First-principles data

Crystal & Space group & System & Theory & Calculated band gap [eV] \\
\hline
Ba2CaSe3 & P-3m1 & - & r²SCAN0 & 3.67 \\
cubic Ba$_{2}$CaSeO$_{6}$ & Fm$\bar{3}$m & - & TASK & 3.71 \\
trigonal SnGeSSe$_{3}$ & P3m1 & +2.4% equibiaxial strain in (0001) & HSE12s & 0.72 \\
monoclinic cesium yttrium pyrophosphate & P2$_{1}$/c & - & HSE06 & 6.94 \\
Cu2HgSiSe2S2 & Fmm2 & - & evGW0@r²SCAN & 0.95 \\
Cu2ZnGeTe4 & I-4 & +1% biaxial strain in the (110) plane, other dimensions held & PBEsol & 0.00 \\
rhombohedral CdZnTeSe & R3m & - & HSE06 & 0.81 \\
rhombohedral Zn$_{2}$InSbO$_{6}$ & R3 & - & DD-r²SCANH with spin-orbit coupling & 4.07 \\
orthorhombic CdHg$_{2}$Zn$_{3}$Te$_{6}$ & Pmm2 & - & HSE06 & 1.14 \\
monoclinic NaFe(AsO$_{4}$)F & C2/c & - & r²SCAN+U & 2.69 \\
monoclinic W$_{2}$V$_{2}$CN$_{3}$ & Pm & in the Nb$_{2}$V$_{2}$CN$_{3}$ lattice & PBEsol & 0.00 \\
monoclinic Ta$_{5}$Co(100) surface & C2/m & 9.6 Å slab & HSE06 & 0.00 \\
trigonal CdAt$_{2}$ & P$\bar{3}$m1 & - & HSE06+D3 & 2.21 \\
triclinic Sr$_{2}$Pt$_{7}$O$_{18}$ & P$\bar{1}$ & - & r2SCAN & 0.00 \\
monoclinic SrSnGeO$_{5}$ & C2/c & - & DD-r²SCANH with spin-orbit coupling & 5.95 \\
ZrPdAg2 & I4/mmm & - & HSE06 & 0.00 \\
Ba6Bi2Te3O18 & Immm & - & HSE06 & 3.15 \\
Sr2ScNbO6 & P4/mbm & - & HSE06 & 2.25 \\
triclinic CaGe$_{2}$O$_{5}$ & - & - & DD-RSH-CAM & 6.34 \\
Nb2Se & P4/nmm & - & PBEsol+DMFT & 0.00 \\
AgGa(S$_{1-x}$Se$_{x}$)$_{2}$ (x = 0.896) & I$\bar{4}$2d & random alloy & HSE06 & 1.47 \\
rhombohedral MnTi$_{3}$V$_{2}$(PO$_{4}$)$_{6}$ & R3 & - & r²SCAN+U & 0.83 \\
Ca$_{x}$Sr$_{1-x}$V$_{4}$O$_{9}$ (x = 0.125) & P4/n & random alloy & HSE06 & 3.99 \\
monoclinic Rb$_{2}$PaOs$_{3}$O$_{12}$ & C2 & - & HSE06 & 0.63 \\
elpasolite cesium sodium scandium chloride & - & - & r²SCANh & 5.33 \\
Rb2ScSi4O10F & P21/m & - & HSE06 & 6.86 \\
tetragonal TaCo$_{2}$Al$_{5}$ & I4/mmm & at p = 6 GPa & HSE06 & 0.00 \\
rhombohedral MgZnSe$_{2}$ & R3m & - & revTPSS & 1.87 \\
triclinic Y$_{2}$V$_{2}$O$_{7}$ & P$\bar{1}$ & - & HSE06 & 1.63 \\
BiAuO2 & C2/c & - & HSE06 & 2.28 \\
MnSiTe3 & R-3 & - & r²SCAN+rVV10 & 0.00 \\
tetragonal Mg$_{3}$RhAg$_{2}$(101) surface & P4/mmm & 9.1 Å slab & HSE06 & 0.00 \\